Calculated properties

Q: What does r2SCAN+rVV10 give for C24H24MnN6O10 (space group P-1)?
A: The ΔHf is -0.28 eV/atom.

Task: estimate the r2SCAN+U shifted to the HSE06 gap result for monoclinic potassium chromium trifluoride.
Answer: refractive index for 589 nm light polarised parallel to the a-axis 1.49, refractive index along c* at a wavelength of 589 nm 1.60 and b-axis refractive index at 589 nm 1.61

Task: estimate the r2SCAN meta-GGA result for HfFe6Ge4Si2 (space group P6/mmm).
Answer: shear elastic modulus 97.1 GPa, elastic modulus (E) 241 GPa, Poisson ratio 0.24, ρ 8.23 g/cm³, bulk modulus 153 GPa and universal anisotropy index A^U 0.18

Q: What does r2SCAN+rVV10 with HSE06 band edges give for a film of TiPtSn(110) on trigonal Si3N4(10-10)?
A: The valence band discontinuity ΔEv (positive if higher in the film) is 1.61 eV and the conduction band discontinuity ΔEc (positive if higher in the film) is -3.32 eV.

Task: estimate the r2SCAN with HSE06 band edges result for interstitial S in Cd2ZnS3 (space group Imm2).
Answer: zero-phonon transition energy for electron capture by the q = +1 defect 1.88 eV, Franck-Condon shift dFC for capture of an electron by a center of charge +1 0.57 eV, average vibrational quantum for electron capture by a centre of charge +1 27 meV, classical barrier for electron capture by multiphonon emission at a center of charge +1 0.75 eV, peak photon energy emitted if electron capture by the +1 charge state is radiative 1.31 eV and full width at half maximum of the emission band at 300 K for electron capture at charge +1 0.42 eV

Q: What does r2SCAN + SOC give for BaSrSiSe4 (space group P21/m)?
A: The valence-band spin splitting is 0.00 meV, the spin-splitting parameter α of the valence band is 0.00 eV Å, the spin splitting ΔCB is 0.00 meV and the conduction band spin splitting parameter αc is 0.00 eV Å.

Q: What does r2SCAN meta-GGA give for Ti3PdC2 (space group P63/mmc)?
A: The Ti–C nearest-neighbor distance is 2.08 Å and the Ti–Pd nearest-neighbor distance is 2.75 Å.

Task: estimate the DFT (PBEsol) result for quadruple perovskite CaMn3V4O12.
Answer: λep (minority spin) 0.13 and minority-spin transport electron-phonon coupling constant 0.14